Computed values

When HfCl2 (space group P63/mmc) is calculated with HSE06+D3, the unit cell volume (Z = 2) is 119.7 Å³.
When C38-type MnAlGe is calculated with DFT (PBEsol), the unit cell volume (6 atoms) is 86.28 Å³.
We ran DFT (r2SCAN) on hexagonal Ra2BaSrRu2O9 (space group P63/mmc, no. 194) and found that its unit cell volume (30 atoms) is 476.4 Å³ and its volume per atom is 15.88 Å³.
We ran DFT (PBE) on BaCu2TiS4 (space group Ama2) and found that its unit cell volume (Z = 4) is 721.0 Å³.
We ran r2SCAN+rVV10 on monoclinic BaIn3Sn2 (space group C2/m, no. 12) and found that its unit cell volume is 730.1 Å³, its number of atoms in the cell is 24 and its volume per atom is 30.42 Å³.
We ran EAM (force field) on CuCo (space group Pmma) and found that its unit cell volume (Z = 2) is 45.87 Å³.
We ran MACE-MPA-0 (machine-learned potential) on trigonal KNaAu2Te2 (space group P-3m1, no. 164) and found that its unit cell volume is 184.2 Å³ and its number of formula units Z is 1.
We ran r2SCAN+U on Sr3CoSb2O9 (space group C2/m) and found that its unit cell volume is 769.2 Å³, its number of formula units Z is 4 and its volume per atom is 12.82 Å³.
When rhombohedral InGaN2 (space group R3m, no. 160) is calculated with DFT (r2SCAN), the unit cell volume (hexagonal axes) is 322.9 Å³ and the number of formula units Z is 6.
When Mo (space group Pm-3n) is calculated with DFT (r2SCAN), the unit cell volume is 127.0 Å³ and the number of atoms in the cell is 8.
When hexagonal ThSi2 (space group P6/mmm, no. 191) is calculated with DFT (PBEsol), the unit cell volume is 59.67 Å³ and the number of formula units Z is 1.
We ran HSEsol on tetragonal Sc3ZnAl2 (space group P4/mmm, no. 123) and found that its unit cell volume is 111.4 Å³, its number of formula units Z is 1 and its volume per atom is 18.57 Å³.
When tetragonal Y2ScAlC (space group P4/mmm, no. 123) is calculated with DFT (r2SCAN), the unit cell volume (5 atoms) is 108.1 Å³.
When Ti2Au2AlTl (space group P-4m2) is calculated with DFT (r2SCAN), the unit cell volume is 119.6 Å³ and the number of formula units Z is 1.
We ran DFT (LDA) on trigonal MnS2 (space group P-3m1, no. 164) and found that its unit cell volume (3 atoms) is 44.83 Å³ and its volume per atom is 14.94 Å³.
We ran PET-OMAD-S (machine-learned potential) on AlNbC2 (space group R-3m) and found that its unit cell volume (hexagonal axes) is 124.2 Å³ and its number of formula units Z is 3.
We ran PET-OMat-S (machine-learned potential) on GeSi6C7 (space group I-4m2) and found that its unit cell volume (28 atoms) is 299.8 Å³.
We ran DFT (PBEsol) on tetragonal ordered AlP0.25As0.5Sb0.25 (space group I-4, no. 82) and found that its unit cell volume (16 atoms) is 378.1 Å³.
We ran DFT (r2SCAN) on cubic Ta6PtIn (space group Pm-3, no. 200) and found that its unit cell volume is 142.9 Å³ and its number of atoms in the cell is 8.
When Y2IrO6 (space group P21/c) is calculated with DFT (r2SCAN), the unit cell volume is 234.5 Å³ and the number of formula units Z is 2.
We ran PET-OMat-S (machine-learned potential) on La2ScTiO6 (space group P4/mmm) and found that its unit cell volume (10 atoms) is 129.7 Å³.
We ran PET-OMAD-S (machine-learned potential) on monoclinic ordered Ag2Al0.5Ga0.5BS4 (space group C2, no. 5) and found that its unit cell volume is 582.3 Å³ and its number of atoms in the cell is 32.
We ran PW91 on TiN and found that its unit cell volume is 77.06 Å³, its number of formula units Z is 4 and its volume per atom is 9.633 Å³.
We ran DFT (r2SCAN) on HgSnBiSb (space group I212121) and found that its unit cell volume is 585.7 Å³, its number of atoms in the cell is 16 and its volume per atom is 36.61 Å³.